DFT results

compound & space group & case & theory & result \\
\hline
MnTe5 & #65 & - & r2SCAN+rVV10 & formation energy relative to the convex hull 56 meV per atom; E_coh per atom 2.81 eV atom⁻¹; N(E_F) 0.26 per eV per atom; unenhanced Sommerfeld coefficient γ 3.72 mJ/(mol K²); crystallographic density D_x 6.26 g cm⁻³; SOC-corrected formation energy -0.144 eV atom⁻¹ \\
(001) Pd2Ni surface & #71 & film 12.2 angstroms in thickness & PBEsol+DMFT & γ 27.798 mJ/(mol K²) \\
IrRh3 & Cmmm & - & PBEsol+DMFT & γ 13.996 mJ/(mol K²) \\
Sr2Ga2Ge3 & #63 & - & DFT (r2SCAN) & formation energy relative to the convex hull 132 meV per atom; E_coh per atom 3.41 eV atom⁻¹; N(E_F) 0.34 per eV per atom; unenhanced Sommerfeld coefficient γ 5.53 mJ/(mol K²); crystallographic density D_x 5.31 g cm⁻³ \\